Ag₂BaSiSeS₃ [P1] | r2SCAN meta-GGA (remark: signs depend on the cell's orientation) | electrooptic constant r31: 1.40 pm/V | electrooptic constant r21: 1.40 pm/V | electrooptic constant r13: -1.08 pm/V | electrooptic constant r23: 1.03 pm/V | electrooptic constant r51: -0.96 pm/V | electrooptic constant r52: 0.88 pm/V
ScInAs₂O₈ [I4̄m2] | r2SCAN meta-GGA (remark: signs depend on the cell's orientation) | electrooptic constant r51: -1.83 pm/V | electrooptic constant r13: -0.71 pm/V